First-principles data

Crystal  Space group  Method  Result
CsAsF4  C2  PBEsol  volume of the conventional unit cell (Z = 2) 255.7 Å³; volume per atom 21.31 Å³
lithium beryllium phosphate (LiBePO₄)  I4̄, no. 82  HSE06  volume of the unit cell (Z = 2) 139.0 Å³; volume per atom 9.930 Å³
CaSiB2O6  I-42d  PBE  cell volume 442.4 Å³; number of atoms in the cell 40
V4CuAgGa2  Pm  r2SCAN  cell volume 111.6 Å³; number of atoms in the cell 8
WMoS4  P-6m2  LDA  conventional cell volume 102.4 Å³; number of formula units Z 1
Hg₇S₂Se₃Te₂  R3m, no. 160  HSE12s  volume of the unit cell (hexagonal axes, 42 atoms) 1258 Å³; volume per atom 29.96 Å³
CuNiRuTa  Pmmm, no. 47  MS0  unit cell volume 51.91 Å³; number of formula units Z 1
GaAl₂Li₃O₆  P31m, no. 157  PBE  volume of the conventional unit cell (12 atoms) 127.0 Å³
cubic strontium titanate  -  r2SCAN  cell volume V (Z = 1) 59.65 Å³
TiHfCSb  P6̄m2, no. 187  r²SCAN+D3(BJ)-ATM+SOC  cell volume 127.7 Å³; number of formula units Z 2
MgCuAgSiTe₄  I4̄, no. 82  r2SCAN  cell volume 471.2 Å³; number of formula units Z 2
GaB₄As₃PSb  P1, no. 1  HSE06  unit cell volume 155.0 Å³; number of atoms in the cell 10; volume per atom 15.50 Å³
Zn₆HgSe₇  R3m, no. 160  Stillinger-Weber (force field)  cell volume V (hexagonal axes, 42 atoms) 986.3 Å³
PtNiNb₅Ti  Pmm2, no. 25  PBEsol  cell volume (Z = 1) 129.6 Å³
GaAl₃GeAs₂Se  Cm, no. 8  MACE-MPA-0+D3(BJ) (machine-learned potential)  unit cell volume (Z = 2) 369.4 Å³
rhombohedral trinickel diselenide  -  PBEsol  volume of the conventional unit cell (hexagonal axes, 15 atoms) 217.8 Å³; volume per atom 14.52 Å³